Calculated properties

K<sub>2</sub>C<sub>6</sub>O<sub>4</sub>Br<sub>2</sub>·2H<sub>2</sub>O in P2<sub>1</sub>/c, monoclinic; r2SCAN+rVV10 and r2SCAN; Fröhlich coupling constant α for holes: 7.93; effective LO phonon energy ħω_LO: 31 meV
Al1 B6 Bi1 O18 Sr6 in R-3, no. 148; r2SCAN; Fröhlich coupling constant α for holes: 8.28; effective LO phonon energy ħω_LO: 56 meV
Al2Te3 in Cc; r2SCAN+rVV10 and r2SCAN; Fröhlich coupling constant α for holes: 0.599; polaron binding energy for holes: 19 meV; effective LO phonon energy ħω_LO: 31 meV
Ca4GeSe5 in I4; r2SCAN+rVV10 and r2SCAN; Fröhlich coupling constant α for holes: 3.01; polaron binding energy for holes: 71 meV; m* (hole polaron): 2.0 mₑ; effective LO phonon energy ħω_LO: 23 meV
Sr<sub>6</sub>TeSe<sub>3</sub>S<sub>2</sub> in C2/m, monoclinic; r2SCAN+rVV10 and r2SCAN; Fröhlich coupling constant α for holes: 2.10; polaron binding energy for holes: 59 meV; m* (hole polaron): 0.87 mₑ; effective LO phonon energy ħω_LO: 27 meV
lanthanum magnesium hydride (LaMg<sub>2</sub>H<sub>7</sub>) in P4<sub>1</sub>2<sub>1</sub>2, tetragonal; r2SCAN; Fröhlich coupling constant α for holes: 1.61; polaron binding energy for holes: 209 meV; effective LO phonon energy ħω_LO: 127 meV
NdMoBO<sub>6</sub> in P2<sub>1</sub>/c, monoclinic; r2SCAN; Fröhlich coupling constant α for holes: 6.84; effective LO phonon energy ħω_LO: 52 meV
C<sub>5</sub>H<sub>6</sub>BiCl<sub>4</sub>N in Cc, monoclinic; r2SCAN+rVV10 and r2SCAN; Fröhlich coupling constant α for holes: 5.48; polaron binding energy for holes: 140 meV; effective LO phonon energy ħω_LO: 23 meV